Computed values

We ran r2SCAN+rVV10 on MnSbO (P4/nmm) and found that its log moment slope with log volume is 0.21 and its hydrostatic bulk modulus is 47.5 GPa.

When CeScGe (I4/mmm) is calculated with DFT-r2SCAN, the log moment slope with log volume is 0.41 and the hydrostatic bulk modulus is 62.5 GPa.

We ran DFT-r2SCAN on Ba5Ag2Zn (I4/mcm) and found that its log moment slope with log volume is 0.03 and its hydrostatic bulk modulus is 17.1 GPa.

We ran DFT-r2SCAN on Y2MgZr (P4/mmm) and found that its log moment slope with log volume is 3.33 and its hydrostatic bulk modulus is 46.6 GPa.

When ScCoGe (Pnma) is calculated with DFT-r2SCAN, the log moment slope with log volume is 3.93 and the hydrostatic bulk modulus is 115 GPa.

When La4Fe3C5 (C2/m) is calculated with DFT-r2SCAN, the log moment slope with log volume is 1.05 and the hydrostatic bulk modulus is 83.0 GPa.

We ran DFT-r2SCAN on Fe3Ni2Pt4 (C2/m) and found that its log moment slope with log volume is 0.44 and its hydrostatic bulk modulus is 217 GPa.

We ran DFT-r2SCAN on Ca2Co2GaC (Immm) and found that its log moment slope with log volume is 1.70 and its hydrostatic bulk modulus is 74.1 GPa.